Q: What does r2SCAN+rVV10 give for Cs2NaYSb2 [Ibam, orthorhombic] (at 300 K)?
A: The median velocity of phonons carrying heat along the best-conducting direction is 1.2 km/s and the median relaxation time of heat-carrying phonons along the highest-κ direction is 14 ps.

Q: What does r2SCAN+rVV10 with HSE06 band edges give for Se vacancy in Ba4SeS3 [Cmmm] (remark: further charges may be stable)?
A: The luminescence band width at 300 K for capture of a hole by the defect with charge +1 is 0.44 eV.

Task: estimate the r2SCAN result for a TaNbGe(0 0 1) slab [Pnma, orthorhombic] (16.9 Å film).
Answer: DOS near EF (about ±0.2 eV) 0.474 states/eV per atom

Task: estimate the r2SCAN result for Ba2MoO5 [Pna2_1, orthorhombic].
Answer: frequency of the highest phonon mode 833 cm^-1, highest zone-center longitudinal optical phonon frequency 833 cm^-1, phonon band center 305 cm^-1, TD derived from the average phonon frequency 586 K, largest phonon band gap 54 cm^-1 and vibrational energy at 0 K 56.8 meV/atom